## C13H17FO3S (#4)
r²SCAN+rVV10 results
b-axis electron effective mass: 1.8 m_e
electron effective mass along the a axis: 46 m_e

## Ga2LaZn6 (#123)
DFT (r2SCAN) results
ρλ figure of merit along the worst transport axis: 16.2 ×10⁻¹⁶ Ω m²

## GdO8SmV2 (#119)
DFT (r2SCAN) results
volume: 13.9 Å³/atom

## high-temperature tetragonal La2NiO4
r²SCAN+U results
energy above the ground-state hull: 16 meV per atom
ρ_calc: 7.04 g/cc
experiment: La2NiO4 (Fmmm): density = 7.02 g/cm³ (powder, 298 K, from literature cell parameters, X-ray density)

## C12H10Cl2N2 (#2)
r²SCAN+rVV10 results
2p orbital population per C atom (occupied states): 2.8
DOS-weighted average of E − E_VBM over occupied C 2p states: -5.02 eV
1s orbital population per H atom (occupied states): 0.7
DOS-weighted average of E − E_VBM over occupied H 1s states: -5.11 eV
2p orbital population per N atom (occupied states): 3.5
DOS-weighted average of E − E_VBM over occupied N 2p states: -3.47 eV

## Ba3Cu2O5 (#71)
hybrid DFT (HSE06) results
calculated lowest direct bandgap: 2.78 eV

## D022 NbPd3 (#139), calculated at 600 K
DFT (r2SCAN) results
remark: metallic, and in good metals electrons carry most of the heat; by r2SCAN, their part is 56 W/(m K) at 300 K; the lattice part leaves out scattering by electrons, so may be too high
κ_lat: 4.8 W/(m·K)
k_L (no isotope scattering): 4.9 W/(m·K)
κ_L at 100 nm grain size: 4.2 W/(m·K)
lattice thermal diffusivity: 1.8 mm²/s
heat capacity at constant volume (C_v): 2.68 MJ/(m³ K)
heat-capacity-weighted phonon–phonon linewidth in per cent of frequency: 1.8

## Rb2CuI2Cl2 (Cmce)
r²SCAN+U+rVV10 results
abs(m_spin) on Cu (SOC): 0.44 μ_B